Computed values

1. Au2AlInO4 (R-3m, no. 166): HISS theoretical minimum vertical band gap 3.276 eV
2. RbCeSeS (R3m, no. 160): r2SCAN+rVV10 density-of-states mass of conduction electrons 9.7 mₑ, 300 K effective density of conduction-band states NC 7.5e+20 cm⁻³, energy separation to the next conduction band of the same spin 0.03 eV, energy separation to the opposite-spin conduction band minimum 0.16 eV, mh 41 mₑ, mdh* 22 mₑ
3. (110)-oriented ThSi2-type yttrium disilicide surface (I41/amd, no. 141), 13.8 Å film: rev-vdW-DF2 (remark: doubtful: it includes the strain energy of another functional's geometry) surface energy γ 0.95 J/m2
4. WMoS4 (Cmm2, no. 35), S_Mo defect, in the growth that favours it most: r2SCAN+rVV10 with HSE06 band edges defect formation energy of the +1 charge state for EF at the valence band edge 3.37 eV, defect formation energy of the 0 charge state for EF at the valence band edge 3.09 eV, defect formation energy of the -1 charge state for EF at the valence band edge 3.87 eV, defect formation energy of the -2 charge state for EF at the valence band edge 5.17 eV
5. SbW/amorphous HfO2 gate stack: r2SCAN with HSE06 band edges (remark: a learned potential made the glass; doubtful) p-type barrier height 3.403 eV
6. GaO (gallium monoxide) (Immm, no. 71): r2SCAN electron Fröhlich coupling constant 1.21, polaronic binding energy of a conduction electron 78 meV, electron polaron mass 0.37 mₑ, Fröhlich coupling constant α for holes 2.14, polaron binding energy for holes 142 meV, m_pol (holes) 1.1 mₑ
7. GaAlSb2 (R3m, no. 160): r2SCAN with spin–orbit coupling (remark: The undoped crystal's own electrons and holes change the coefficient by 10 μV/K or more up to 10¹⁸ per cm³ at 600 K and up to 10¹⁹ at 900 K, and the second set's often at heavier doping and lower temperature too. Those values hang on the gap, and on giving electrons and holes the same relaxation time. r2SCAN usually makes a gap too narrow. HSE06 gives these bands a gap of 0.81 eV) thermopower S (undoped, a direction, 300 K) -591 μV K⁻¹, thermopower S (undoped, a direction, 600 K) -304 μV K⁻¹, thermopower S (undoped, a direction, 900 K) -213 μV K⁻¹, thermoelectric power of the undoped crystal parallel to the c axis at 300 K -397 μV K⁻¹, thermoelectric power of the undoped crystal parallel to the c axis at 600 K -140 μV K⁻¹, thermoelectric power of the undoped crystal parallel to the c axis at 900 K -93 μV K⁻¹
8. C16H24MnN6O10S4 (P-1, no. 2): r2SCAN+rVV10 electron effective mass along a direction 13° from [1−10] 10 mₑ, electron effective mass along a direction 9° from [110] 14 mₑ